First-principles data

DFT-r2SCAN predicts that Hf on Al's site next to a vacancy of Al in wurtzite AlN (P63mc) has an E_rel (lowest found at r = 4.37 Å, q = -2, zero at the nearest pair) of 0.87 eV.
DFT-r2SCAN predicts that a Ca–F defect pair (Ca_La–F_O) in rhombohedral AlLaO3 has an E_rel (lowest found at r = 4.56 Å, q = 0, zero at the nearest pair) of 0.12 eV, an E_rel (lowest found at r = 4.64 Å, q = 0, zero at the nearest pair) of 0.11 eV, an E_rel (lowest found at r = 4.65 Å, q = 0, zero at the nearest pair) of 0.12 eV and an E_rel (lowest found at r = 4.74 Å, q = 0, zero at the nearest pair) of 0.10 eV.
DFT-r2SCAN predicts that an Y–Y defect pair (Y_Al–Y_Al) in corundum (Al2O3) has an E_rel (lowest found at r = 3.85 Å, q = 0, zero at the nearest pair) of 0.51 eV.
DFT-r2SCAN predicts that a B–N defect pair (B_C–N_C) in 4H-SiC has an E_rel (lowest found at r = 4.35 Å, q = 0, zero at the nearest pair) of 0.18 eV and an E_rel (lowest found at r = 4.36 Å, q = 0, zero at the nearest pair) of 0.18 eV.
DFT-r2SCAN predicts that an Al–Sc defect pair (Al_Hf–Sc_Hf) in monoclinic HfO2 has an E_rel (lowest found at r = 4.54 Å, q = -2, zero at the nearest pair) of 0.03 eV.